{"compound": "Eu1 Sr1 Tl2", "space_group": "No. 123", "method": "r2SCAN", "electric field gradient Vzz at Sr [×10²¹ V/m²]": -1.29, "EFG asymmetry parameter η at the Sr site": 0.04, "absolute value of the nuclear quadrupole coupling constant of strontium [MHz]": 9.51, "highest Sr NQR frequency [MHz]": 1.58, "electric field gradient Vzz at Eu [×10²¹ V/m²]": 2.41, "EFG asymmetry parameter η at the Eu site": 0.12}
{"compound": "Cr1 Mg2 N3", "space_group": "No. 36", "system": "at T = 600 K", "method": "r2SCAN", "phonon thermal conductivity in the a direction inside one 100 nm grain [W m⁻¹ K⁻¹]": 7.2, "single-grain lattice thermal conductivity κl (b axis, 100 nm grain) [W m⁻¹ K⁻¹]": 7.9, "lattice thermal conductivity along the c axis within a single 100 nm grain [W m⁻¹ K⁻¹]": 9.7}
{"compound": "Al1 B1 O4 Pb1", "space_group": "No. 62", "system": "at T = 600 K", "method": "r2SCAN", "cutoff frequency for 50% of the phonon heat transport in 100 nm grains [1/cm]": 61, "cutoff frequency for 90% of the phonon heat transport in 100 nm grains [1/cm]": 421}
{"compound": "Sc1 Zr11", "space_group": "No. 191", "method": "r2SCAN", "Bader volume averaged over Sc sites [Å3]": 14.2, "Bader volume averaged over Zr sites [Å3]": 24.2}
{"compound": "CuAgC4N6", "space_group": "C2/m", "system": "1 + 1 superlattice", "method": "M11", "theoretical Eg [eV]": 8.89}
{"compound": "Al1 Au1 V1", "space_group": "No. 129", "method": "r2SCAN", "theoretical Eg [eV]": 0.00}
{"compound": "Cu1 Rh1 Ta2", "space_group": "No. 99", "method": "r2SCAN", "density of states at the Fermi level with spin-orbit coupling [per eV per atom]": 0.64, "cohesion energy calculated with SO coupling [eV/atom]": 6.30}
{"compound": "Cr1 N3 Sr2", "space_group": "No. 63", "method": "r2SCAN", "average spin moment per Cr atom including induced moments [μ_B]": 0.37}